monoclinic K₂CdHfS₄ (P2/m) by r²SCAN => splitting of the top two valence bands 0.76 eV
C3H13Cl2N3OPt (P-1) by r²SCAN+rVV10 => splitting of the top two valence bands 0.87 eV
Rb2TaSeCl5 (I4mm) by r²SCAN+rVV10 => splitting of the top two valence bands 0.00 eV
tetragonal Na₂BaTiO₄ (I4̄2m) by r²SCAN => splitting of the top two valence bands 0.13 eV
tetragonal MgPtTeO₆ (P4₂nm) by r²SCAN => splitting of the top two valence bands 0.00 eV
Ca2PbAlF9 (P-1) by r²SCAN+rVV10 => splitting of the top two valence bands 0.03 eV
triclinic ZnIn₂Te₃Se (P1) by r²SCAN+rVV10 => splitting of the top two valence bands 0.01 eV
rhombohedral RbK₂SbF₆ (R3) by r²SCAN => splitting of the top two valence bands 2.05 eV
LiNb3O8 (P21/c) by r²SCAN => splitting of the top two valence bands 0.00 eV
rhombohedral RbZn₂In₂F₇ (R32) by r²SCAN => splitting of the top two valence bands 2.64 eV
orthorhombic Cs₂NiMoSe₄ (Fddd) by r²SCAN+rVV10 => splitting of the top two valence bands 0.00 eV
monoclinic BiGa₂AlS₆ (C2/c) by r²SCAN => splitting of the top two valence bands 0.00 eV